Calculations on the (0 0 1) face of Ca2Sb2O2Se3 (C2/m) (top layer a half-occupied layer of Se, then Sb, from the bulk band edges) with r²SCAN yield an E_vac − E_CBM of 4.15 eV.
With r2SCAN+rVV10 with HSE06 band edges, we obtain for F_Te in barium telluride (BaTe) (P63/mmc) (in the growth that favours it most) a formation energy with the Fermi level at midgap of 0.49 eV.
Calculations on HfZrSiGeSe8 (I-4) (1 + 1 superlattice) with vdW-DF-C09 (remark: doubtful: it includes the strain energy of another functional's geometry) yield an enthalpy of formation of -0.70 eV per atom.
With HSE06 with spin–orbit coupling, we obtain for the junction between GaAs0.3125Sb0.6875 and Hg0.0625Cd0.9375Se on GaSb(110) a barrier height for holes going from GaAs0.3125Sb0.6875 to Hg0.0625Cd0.9375Se of 1.319 eV, a calculated energy gap of GaAs0.3125Sb0.6875 of 0.179 eV and a calculated energy gap of Hg0.0625Cd0.9375Se of 1.262 eV.
Calculations on neutral Sn_Pd in intermetallic PdCuSn2 (P-3m1) (36-atom cell) with r²SCAN yield a DOS within ~0.4 eV of E_F of 0.324 states/eV per atom.
With r²SCAN, we obtain for TaVPdAu (P4mm) a ⟨q_Bader⟩(Ta) of 0.81 e, a ⟨q_Bader⟩(V) of 0.80 e, a ⟨q_Bader⟩(Pd) of -0.72 e and a ⟨q_Bader⟩(Au) of -0.89 e.
With r²SCAN, we obtain for CoSn2 (C2/m) a theoretical density of 7.62 g cm⁻³, a decomposition energy (negative if stable) of 83 meV/atom, a cohesive energy E_c of 3.67 eV per atom and a Fermi-level density of states of 0.21 per eV per atom.
With r²SCAN, we obtain for intermetallic Mg8In2Bi (C2/m) a calculated band gap with SOC of 0.00 eV.
Calculations on La2FeGeO6 (P-1) with r2SCAN+U (remark: without LO-TO splitting) yield a maximum zone-center phonon frequency (no LO-TO splitting) of 701 cm⁻¹.
Calculations on zinc vanadium oxide (ZnV3O7) (P-1) with r2SCAN+U yield an elastic stiffness constant C11 of 104 GPa, an elastic stiffness constant C12 of 85.8 GPa, an elastic stiffness constant C13 of 67.3 GPa, an elastic stiffness constant C22 of 177 GPa, an elastic stiffness constant C23 of 64.7 GPa and an elastic stiffness constant C33 of 195 GPa.
Calculations on sodium zinc titanium oxide (Na2ZnTiO4) (I-4) with r²SCAN yield a closest Ti–O contact distance of 1.82 angstrom, a closest Zn–O contact distance of 1.96 angstrom and a closest Na–O contact distance of 2.29 angstrom.
Calculations on intermetallic BaAu2Sn (R-3m) with r²SCAN yield an unscreened plasma energy of the conduction electrons of 5.21 eV, an unscreened plasma energy (minimum over polarisation directions) of 1.57 eV, a lowest plasmon excitation energy of 8.63 eV, a plasmonic quality factor −ε_1/ε_2 at 633 nm of 0.72 and a solar absorptance of an opaque sample of 39 %.
With HSE06, we obtain for tetragonal TlS (I4/mcm) a calculated minimum direct band gap of 1.49 eV. Measurements on TlS (α-NaFeO2 type, R-3m) find an optical gap of 1.0 eV (normal conditions, approximate, optical absorption).
With MACE-MPA-0 (machine-learned potential), we obtain for double perovskite Ba2CdWO6 a wavenumber of the lowest-lying optical phonon at the Brillouin zone centre (negative if imaginary) of -108.2 cm⁻¹.
With SCAN+rVV10, we obtain for ZrSn2S5Se (P3m1) (+1.6% biaxial strain in the (0001) plane) a calculated bandgap energy of 1.17 eV.
Calculations on Cd2Ge2As3P (C2) with r2SCAN+rVV10 yield an elastic stiffness constant C44 of 41.9 GPa, an elastic stiffness constant C55 of 27.5 GPa, an elastic stiffness constant C66 of 45.1 GPa, an elastic stiffness constant C15 of -13.9 GPa, an elastic stiffness constant C25 of 1.4 GPa and an elastic stiffness constant C35 of 9.2 GPa.
Calculations on NbO(PO4) (Pnma) with HSE06 yield a calculated minimum direct band gap of 4.91 eV and a calculated band gap with SOC of 4.85 eV.
Calculations on ScTi4Co5 (P4/mmm) with r²SCAN yield a ⟨q_Bader⟩(Sc) of 1.44 e, a ⟨q_Bader⟩(Ti) of 1.33 e and a ⟨q_Bader⟩(Co) of -1.35 e.
Calculations on the (1 1 1) face of scandium rhodium boride (Sc2Rh6B) (Fm-3m) (4.6 Å film) with PBEsol+DMFT yield a calculated bandgap energy of 0.00 eV.
Calculations on titanium aluminum oxide (Ti2AlO5) (Cmcm) with r²SCAN yield a DOS within ~0.4 eV of E_F of 0.398 states/eV per atom.
Calculations on Li_Ca in calcium gallium nitride (Ca3Ga2N4) (C2/c) (site 4e at 0 0.1 0.25) with r2SCAN with HSE06 band edges yield an acceptor ionization energy (0/-1) of 0.03 eV and an acceptor level (0/-1) below E_c of 3.15 eV.
With PBEsol+DMFT at 600 K with a fixed double counting, we obtain for yttrium iron rhodium germanide (YFeRhGe2) (P4/nmm) (double counting: fixed, bands: pbesol, kelvin: 600) a magnetic-ion contribution to the states at the poorer edge of the DMFT gap (0 if there is no gap or a wide band sets it) of 0.00 %.
Calculations on scandium aluminum boride (ScAlB3) (Cmcm) with r²SCAN yield a rigidity modulus of 186 GPa, a Young's modulus of elasticity of 421 GPa, a Poisson coefficient of 0.13, a theoretical density of 3.50 g cm⁻³, a K of 187 GPa and a universal elastic anisotropy index of 0.18.
Calculations on LaZnSn (P63/mmc) with r2SCAN with spin–orbit coupling (remark: The undoped crystal's own electrons and holes change the coefficient by 10 μV/K or more up to 10²⁰ per cm³ at 300 K, up to 10²¹ at 600 K and up to 10²¹ at 900 K, and the second set's often at heavier doping and lower temperature too. Those values, of which some even have their sign reversed, hang on the overlap, and on giving electrons and holes the same relaxation time. r2SCAN can close a real gap. HSE06 gives these bands no gap) yield an intrinsic electrical conductivity in the a direction divided by the relaxation time at 300 K of 60 ×10¹⁸ per Ω m s, an intrinsic electrical conductivity in the a direction divided by the relaxation time at 600 K of 61 ×10¹⁸ per Ω m s, an intrinsic electrical conductivity in the a direction divided by the relaxation time at 900 K of 63 ×10¹⁸ per Ω m s, a ratio of c-axis electrical conductivity to relaxation time at 300 K without doping of 32 ×10¹⁸ per Ω m s, a ratio of c-axis electrical conductivity to relaxation time at 600 K without doping of 32 ×10¹⁸ per Ω m s and a ratio of c-axis electrical conductivity to relaxation time at 900 K without doping of 32 ×10¹⁸ per Ω m s.
With r²SCAN, we obtain for Y2ScZn6 (P6/mmm) a closest Zn–Zn contact distance of 2.49 angstrom, a closest Sc–Zn contact distance of 3.03 angstrom and a closest Y–Zn contact distance of 3.07 angstrom.
Calculations on N-Nb2O5 (+2% biaxial strain in the (001) plane) with r²SCAN yield a CBM effective mass of 0.85 m_e. When unstrained Nb2O5 (phase not stated) is measured, the electron mass is 3 m_e (density-of-states).
With r²SCAN, we obtain for rubidium lithium ruthenium fluoride (RbLiRuF6) (P312) an electron density-of-states effective mass of 29 m_e, an effective density of states in the conduction band at 300 K of 3.9e+21 cm⁻³, a separation between the lowest conduction band and the next one of the same spin of 0.00 eV, an exchange splitting between the conduction band minima of the two spin channels of 1.80 eV, a hole density-of-states effective mass of 23 m_e and an effective DOS N_v (T = 300 K) of 2.8e+21 cm⁻³.
With PBEsol, from the optical spectrum, we obtain for barium nickel hydride (Ba4Ni3H12) (Im-3m) (wavelength: 555, thickness: 200) an ω_p,intra of 2.49 eV.
Calculations on intermetallic La4Al (C2/m) with r²SCAN (remark: metallic, and in good metals electrons carry most of the heat) yield a B/G ratio of 1.78, a longitudinal elastic wave velocity (v_l) of 2.87 km s⁻¹, a S-wave velocity V_S of 1.63 km s⁻¹, an average speed of sound of 1.81 km s⁻¹, a T_Debye of 168 K and a κ_L,min of 0.33 W/m-K.
With r2SCAN+rVV10, we obtain for a-CaO-Al2O3-SiO2 (molar ratio 30:10:60) (remark: a learned potential made the glass; this method failed its lab check; its conductivities tend to be low) an Allen-Feldman thermal conductivity at 300 K of 0.871 W/m-K and a thermal diffusivity at 300 K of 0.436 mm²/s.
Calculations on copper zinc platinum oxide (CuZnPtO4) (Imma) with r2SCAN and HSE06 yield an ε_∞ of 5.06, an ionic permittivity of 3.86, a n of 2.25, a n_max − n_min of 0.284, a below-bandgap Fresnel reflectance of 0.148 and a high-frequency polarizability α_∞ of 10.7 Å³ per formula unit.
With r²SCAN, we obtain for intermetallic AuAlSn (P4/nmm) an absorption cross section per unit volume of a small sphere in water from 400 to 700 nm of 9.4 μm²/μm³ and an absorption cross section per unit volume of a small sphere in water from 700 to 1350 nm of 4.5 μm²/μm³.